Computed values

| Compound | Symmetry | Method | Remark | Total spin moment per formula unit [μB] |
|---|---|---|---|---|
| Pt3Bi4Te2 | P21 | r²SCAN+rVV10 | - | 0.00 |
| Co₄In₃Ni₃ | P3m1, no. 156 | DFT-PBEsol | another spin order may be lower | 8.03 |
| Mn₂IrO₄ | P2/m, no. 10 | PBEsol+SOC | another spin order may be lower | 8.97 |
| TiAg₂ | I4/mmm, no. 139 | hybrid DFT (HSE06) | another spin order may be lower | 0.81 |